Calculated properties

La$_{4}$Ge$_{3}$ in I$\bar{4}$3d
functional: r2SCAN, quasi-harmonic to first order
r2SCAN-calculated average linear thermal expansivity at room temperature: 10.1 ppm/°C
average linear thermal expansion coefficient from 300 to 1000 K calculated with r2SCAN: 10.0 ppm/°C
r2SCAN Grüneisen parameter γ at room temperature: 1.13
r2SCAN thermal pressure coefficient at room temperature: 1.55 MPa/K

NaBaTa$_{2}$O$_{6}$ in P4/mmm
functional: r2SCAN, quasi-harmonic to first order
r2SCAN-calculated average linear thermal expansivity at room temperature: 6.1 ppm/°C
average linear thermal expansion coefficient from 300 to 1000 K calculated with r2SCAN: 7.2 ppm/°C
r2SCAN Grüneisen parameter γ at room temperature: 1.41
r2SCAN thermal pressure coefficient at room temperature: 3.63 MPa/K